DFT results

Pb2PdBr6 [P21/c, #14], (100) slab, Br termination above Pb | r2SCAN+rVV10 | γ_surf: 0.27 J/m²
AgMg2InSe4 [Cm, #8], (100) slab | r2SCAN+rVV10 (remark: may be polar) | γ_surf: 0.56 J/m²
ramsdellite manganese dioxide, (210) slab | r2SCAN+U (remark: may be polar) | γ_surf: 1.02 J/m²
YSc3O6 [Ia-3, #206], (201) slab, O (out of 4 O) termination above Sc, ScO, O, 3 O (out of 4 O) and Y2Sc2 | r²SCAN | γ_surf: 1.87 J/m²